Calculated properties

Calculations on Mg2TiIn4 (I4/mmm, No. 139) with DFT-r2SCAN yield an unscreened plasma energy of the conduction electrons of 4.78 eV, an energy of the lowest plasmon mode of 12.16 eV, a Q_LSP (−ε′/ε″) at 633 nm of 0.04, an αs (opaque sample) of 38 %, a T_vis of a 10 nm film of 13 % and a bandwidth of hyperbolic dispersion of 0.00 eV.

Calculations on LaAu4In (F-43m) (on the lattice of LaCu4In) with DFT-HSE06 yield a N(E) within ~0.2 eV of EF of 0.192 states/eV per atom.

With DFT-r2SCAN, we obtain for ScZrAg2 (P4mm, No. 99) an E_f of -0.14 eV per atom.

Calculations on Ga substituting for Zn (site 1 of 2) in CdZn2Se3 (P3m1) (1 in 8) with DFT-PBEsol yield a substitution energy E_sub of 1.03 eV.

With r2SCAN with HSE06 band edges, we obtain for substitutional nitrogen on the oxygen site in β-Zn2P2O7 (C2/m, No. 12) (growth environment most conducive to this defect, lattice site 2c (0, 0, 0.5)) a formation energy E_f of the defect with charge +1 for a Fermi level at the top of the valence band of 2.04 eV, a formation energy E_f of the defect with charge 0 for a Fermi level at the top of the valence band of 2.21 eV and a formation energy E_f of the defect with charge -1 for a Fermi level at the top of the valence band of 4.04 eV.

With DFT-r2SCAN, we obtain for Ca2AgZnN (P21/m, No. 11) an average interband ε₂ between 800 and 2500 nm of 17.

Calculations on a pair made of substitutional zirconium on the hafnium site and substitutional aluminum on the hafnium site in monoclinic HfO2 (P21/c, No. 14) with DFT-r2SCAN yield an acceptor level (0/−) above Ev of 0.17 eV.

With DFT-HSE06, we obtain for GdUH2I4 (P-6m2, No. 187) a theoretical E_gap of 1.57 eV.

With r2SCANh, we obtain for RhSnTe (P21/c, No. 14) (ε_biax = -3% in the (010) plane) a theoretical smallest direct gap of 0.782 eV.

With DFT-HSE06, we obtain for a vacant fluorine site in matlockite-type SrClF a donor level (+/0) above Ev of 5.44 eV, a donor level (+/0) below Ec of 1.93 eV, an acceptor level (0/−) above Ev of 6.85 eV and an acceptor level (0/−) below Ec of 0.52 eV.

Calculations on CeRh2Ge2 (I4/mmm, No. 139) with DFT-r2SCAN yield an orbital-resolved DOS at EF for Ce 5d (eV⁻¹ per Ce atom) of 0.79, an orbital-resolved DOS at EF for Ce 4f (eV⁻¹ per Ce atom) of 1.01, an orbital-resolved DOS at EF for Rh 4d (eV⁻¹ per Rh atom) of 0.61, an orbital-resolved DOS at EF for Ge 4s (eV⁻¹ per Ge atom) of 0.021 and an orbital-resolved DOS at EF for Ge 4p (eV⁻¹ per Ge atom) of 0.30.

With DFT-PBEsol, we obtain for TiBi2FeO6 (R-3, No. 148) an E_f of -1.76 eV per atom.

In experiments on LiTaO3 (R3c), the static permittivity is 45 (single crystal). With r2SCANh, we obtain for ferroelectric LiTaO3 (R3c) a static dielectric constant κ of 35.8.

Calculations on Sr6BiAl(BO3)6 (R-3, No. 148) with Boltzmann equation in r2SCAN yield a coherence fraction κC/(κP + κC) at 300 K from r2SCAN BTE calculations of 25.26 %, a κL,max/κL,min at 300 K (r2SCAN, BTE) of 1.17, a minimum principal component of κph(300 K) from the BTE at the r²SCAN level of 1.55 W/mK, a mean fractional phonon linewidth ⟨Γ/ω⟩ at T = 300 K from r²SCAN of 3.3 % and a r2SCAN BTE lattice thermal conductivity at 300 K, averaged over x, y and z of 1.64 W/mK.

Calculations on OsOI2 (Immm, No. 71) with r2SCAN+D3(BJ) yield a lattice parameter a of 3.744 angstrom, a b-axis lattice constant of 4.031 angstrom, a lattice parameter c of 13.09 angstrom, a mass per unit volume of 7.732 g/cm3 and a mean NN distance of 2.296 angstrom.

Calculations on YbCuPb (P63/mmc, No. 194) with DFT-r2SCAN yield an ε2^inter(3 eV) of 9.2 and an ε2^inter(5 eV) of 8.2.

Calculations on UCoP2 (P4/nmm) with DFT-r2SCAN yield a density of states at the Fermi level of 0.60 per eV per atom.

With DFT-HSE06, we obtain for NaCl-type AlAs (remark: doubtful: it includes the strain energy of another functional's geometry) an energy difference ΔE with respect to the zincblende phase of 360.5 meV per atom.

Calculations on MgAg6Al5 (Cmmm, No. 65) with DFT-r2SCAN yield a density of states at the Fermi level of 0.28 per eV per atom.

Calculations on Fd-3m La2Zr2O7 (110) grown on F-43m CdSe (110) with r2SCAN+rVV10 with HSE06 band edges yield a ΔEv (La2Zr2O7 relative to CdSe) of -1.45 eV and a ΔEc (La2Zr2O7 relative to CdSe) of 2.71 eV.

With r2SCAN with HSE06 band edges, we obtain for substitutional nitrogen on the oxygen site in BaMgTe2O7 (Ama2, No. 40) (4b (0.25, 0.49, 0.96)) a zero-phonon line energy E_ZPL for capture of a hole by the defect with charge -1 of 2.18 eV, a Franck-Condon shift dFC for capture of a hole by a center of charge -1 of 1.22 eV, a ⟨ħω⟩ (h⁺ capture, initial q = -1) of 48 meV, a Huang–Rhys factor (lower bound) for hole capture in the -1 charge state of 25.7, a ΔEb (classical, nonradiative hole capture, q = -1) of 0.19 eV and an Eem (radiative h⁺ capture, initial charge -1) of 0.96 eV.

With DFT-r2SCAN, we obtain for ZrTi3Nb (C2/m, No. 12) a max. atomic-sphere spin moment ms of 0.66 μB.

Calculations on Ti4Ag3 (I4/mmm, No. 139) with PET-OMat-S (machine-learned potential) yield a B0 of 98 GPa.

Calculations on MgO (Ibam, No. 72) (temp. 300 K) with DFT-r2SCAN yield a κ-weighted median phonon group velocity for transport along the most conductive direction of 4.8 km/s and a median lifetime of heat-carrying phonons along the direction of highest thermal conductivity of 12 ps.

Calculations on Fr2KBiF6 (Fm-3m) with DFT-r2SCAN yield a modulus of rigidity (G) of 15.5 GPa, an elastic modulus (E) of 40.1 GPa, a Poisson's ratio ν of 0.29, a mass per unit volume of 5.97 g/cm3, an inverse volume compressibility of 32.3 GPa and a universal anisotropy of 1.0.

Calculations on Al4NP3 (Amm2, No. 38) with GFN1-xTB (tight binding) (remark: without LO-TO splitting) yield a highest optical phonon frequency at Γ of 434 1/cm.

With DFT-r2SCAN, we obtain for Rh(Se2O5)(SeO4) (Cc, No. 9) a mean Rh Bader volume of 10.9 Å³, a mean Se Bader volume of 13.0 Å³ and a mean O Bader volume of 14.5 Å³.

Calculations on Na2BaTi2Si4O14 (Ima2, No. 46) with DFT-r2SCAN yield a Ba 5p orbital occupancy per atom of 5.9, an occupied Ba 5p band center relative to the valence band maximum of -10.36 eV, a Ti 3d orbital occupancy per atom of 2.0, an occupied Ti 3d band center relative to the valence band maximum of -2.68 eV, a Si 3p orbital occupancy per atom of 0.9 and an occupied Si 3p band center relative to the valence band maximum of -4.55 eV.

Calculations on the (100) surface of W2Pt4Ni3 (C2/m) (8.1 Å film) with DFT-PBEsol yield a theoretical E_gap of 0.00 eV.

With HSE06+SOC, we obtain for conduction-band electrons in Ba4SrAu2O8 (I4/mmm, No. 139) a S (900 K, doping 1e+18 cm⁻³) of -629 μV K⁻¹, a S (900 K, doping 1e+19 cm⁻³) of -431 μV K⁻¹, a S (900 K, doping 1e+20 cm⁻³) of -241 μV K⁻¹ and a S (900 K, doping 1e+21 cm⁻³) of -94 μV K⁻¹.

With DFT-r2SCAN, we obtain for Zr5CSb3 (P63/mcm, No. 193) a maximum phonon energy of 75 meV.

Calculations on Zr2TiPd4Sb4 (I-42m, No. 121) (temp. 600 K) with DFT-r2SCAN yield a κL,a of 4.1 W/mK, a lattice contribution to the b-axis thermal conductivity of 4.1 W/mK and a phonon thermal conductivity parallel to c of 3.8 W/mK.